Within DFT-r2SCAN, Sr3ZnRu2O9 [P-3m1] is found to have an effective mass of electrons of 3.20 mₑ.

orthorhombic Ca(AsF₃)(AsF₆)₂ [P2₁2₁2₁] was studied in DFT-r2SCAN, where its effective mass of electrons equals 3.10 mₑ.

Within mTASK, tetragonal Cs₂GaH₄F [P4/mmm] is found to have an effective mass of electrons of 0.53 mₑ.

Within DFT-r2SCAN, monoclinic rubidium metaphosphate [P2₁/c] is found to have an effective mass of electrons of 0.49 mₑ.

trigonal Rb₃PbZn₂F₉ [P3̄m1] was studied in DFT-r2SCAN, where its effective mass of electrons equals 0.54 mₑ.

orthorhombic copper(II) pyrovanadate [Fdd2] was studied in DFT-r2SCAN, where its effective mass of electrons equals 15.00 mₑ.

trigonal ordered Mg₀.₁₂₅Cd₀.₅Zn₀.₃₇₅S [P3m1] was studied in GAM, where its effective mass of electrons equals 0.21 mₑ.

Within HISS, monoclinic CuHg₂InS₄ [Cm] is found to have an effective mass of electrons of 0.14 mₑ.

monoclinic V₃O₇(OH) [P2₁/m] was studied in r2SCAN+rVV10, where its effective mass of electrons equals 2.80 mₑ.

Within r2SCAN+rVV10, monoclinic PS [P2₁/c] is found to have an effective mass of electrons of 1.20 mₑ.

Within r2SCAN+rVV10, trigonal ordered W₀.₅Mo₀.₅SeS [P3m1] is found to have an effective mass of electrons of 0.64 mₑ.

Within DFT-r2SCAN, trigonal Mg₂CdO₃ [P3̄m1] is found to have an effective mass of electrons of 0.34 mₑ.